DFT results

Q: What does DFT (r2SCAN) give for TaNbMn (space group Imma)?
A: The density is 11.24 g/cm³, the mean distance to the nearest neighbour is 2.706 Å, the lattice constant a is 5.177 Å, the lattice constant b is 5.215 Å, the lattice constant c is 7.196 Å and the mean distance from the Nb site to its 6 nearest neighbours is 2.583 Å.

Task: estimate the r2SCAN+rVV10 result for Sr2HgZn2(PO4)2(TeO3)2 (space group P21/c).
Answer: density 5.28 g/cm³, energy above competing phases 12 meV/atom and cohesive energy 4.73 eV/atom

Q: What does r2SCAN+rVV10 give for a-Y$_{2}$O$_{3}$-HfO$_{2}$-Al$_{2}$O$_{3}$-Ta$_{2}$O$_{5}$ (42.5 mol% HfO$_{2}$, 9.4 mol% Al$_{2}$O$_{3}$ and 3.9 mol% Ta$_{2}$O$_{5}$, balance Y$_{2}$O$_{3}$) (remark: a learned potential made the glass)?
A: The density is 6.387 g/cm³, the Young's modulus is 127.830 GPa, the mean coordination of the cations is 6.187, the mean bond length is 2.193 Å and the formation energy is -3.723 eV/atom.

Q: What does r2SCAN+rVV10 give for Sn$_{3}$Sb$_{2}$SeI$_{4}$ (space group R3m)?
A: The density is 5.42 g/cm³, the energy above competing phases is 44 meV/atom and the cohesive energy is 2.82 eV/atom.